DFT results

Hg2Mn2SeTe3 (space group P3m1) by r²SCAN → volume of the conventional unit cell (8 atoms) 259.4 Å³, volume per atom 32.42 Å³
KNaF₂ (potassium sodium fluoride) (space group R-3m) by GGA-PBE → volume of the conventional unit cell (hexagonal axes) 194.3 Å³, number of atoms in the cell 12
intermetallic SrCa₃Pt₆Cu₂ (space group R3m) by PET-OMat-S (machine-learned potential) → volume of the conventional unit cell (hexagonal axes, 36 atoms) 677.9 Å³, volume per atom 18.83 Å³
Na2AgSiO4 (space group P4/nmm) by r²SCAN → volume of the conventional unit cell (Z = 2) 228.8 Å³
Sc₂CuN (scandium copper nitride) (space group P4/nmm) by r²SCAN → volume of the conventional unit cell (Z = 4) 227.4 Å³
intermetallic La₃Sc₂ (space group R-3m) by r²SCAN → volume of the conventional unit cell (hexagonal axes, Z = 3) 478.9 Å³, volume per atom 31.93 Å³
PtB (space group P-3m1) by r²SCAN → volume of the conventional unit cell 46.56 Å³, number of atoms in the cell 4
Cs₃LiCu₂Br₈ (cesium lithium copper bromide) (space group P-3m1) by r²SCAN+rVV10 → volume of the conventional unit cell 460.3 Å³, number of formula units Z 1, volume per atom 32.88 Å³
orthorhombic MnLiO₂ by HSE06 → volume of the conventional unit cell 73.28 Å³, number of formula units Z 2
BaMnBiAs (barium manganese bismuth arsenide) (space group I4/mmm) by r²SCAN → volume of the conventional unit cell 467.7 Å³, number of formula units Z 4
intermetallic Zr₁₂Co₁₅Al₃₂ (space group P4/mmm) by GGA-PBEsol → volume of the conventional unit cell (Z = 1) 857.3 Å³
Zr₃NbC₂N₂ (space group Cmmm) by AM05 → volume of the conventional unit cell (Z = 2) 188.5 Å³
intermetallic BaCuZn₂ (space group Cmcm) by PET-OMat-S (machine-learned potential) → volume of the conventional unit cell 372.9 Å³, number of formula units Z 4
CrTaS4 (space group Cmmm) by MACE-MPA-0 (machine-learned potential) → volume of the conventional unit cell (Z = 2) 230.7 Å³
intermetallic HfMnIrRh (space group F-43m) by MACE-MPA-0 (machine-learned potential) → volume of the conventional unit cell 253.2 Å³, number of formula units Z 4
intermetallic Nb₄TiMo₃ (space group P4/mmm) by PET-MAD-S 1.6 (machine-learned potential) → volume of the conventional unit cell 137.0 Å³, number of formula units Z 1
Bi2O2Te (space group I4/mmm) by r²SCAN+D3(BJ)-ATM → volume of the conventional unit cell 200.8 Å³, number of formula units Z 2
In₆Se₃TeS₂ (space group Cm) by PET-OMat-S+D3(BJ) (machine-learned potential) → volume of the conventional unit cell (24 atoms) 705.3 Å³
SiBCP (space group R3m) by r²SCAN+rVV10 → volume of the conventional unit cell (hexagonal axes, Z = 3) 134.5 Å³, volume per atom 11.21 Å³
MgLaNi₂P₂ (magnesium lanthanum nickel phosphide) (space group P-3m1) by r²SCAN → volume of the conventional unit cell (Z = 1) 96.06 Å³
Ba2YTaO6 (space group I4/m) by GGA-PBEsol → volume of the conventional unit cell (Z = 2) 296.2 Å³, volume per atom 14.81 Å³
Ca2Co3P4 (space group I4/mmm) by GGA-PBE → volume of the conventional unit cell 556.6 Å³, number of atoms in the cell 36
Gd2CuO4 (space group I4/mmm) by revPBE → volume of the conventional unit cell 187.2 Å³, number of atoms in the cell 14
Sm₂ReMnB₄ (samarium rhenium manganese boride) (space group P2₁/m) by r²SCAN → volume of the conventional unit cell 211.2 Å³, number of formula units Z 2